At the DFT-r2SCAN level, Ba3MgRu2O9 (space group P-3m1, #164) shows a vibrational entropy (50 K) of 20 J/(mol K), a vibrational entropy (100 K) of 81 J/(mol K), a vibrational entropy (200 K) of 213 J/(mol K), a vibrational entropy (298 K) of 322 J/(mol K), a vibrational entropy (600 K) of 555 J/(mol K) and a vibrational entropy (1000 K) of 738 J/(mol K).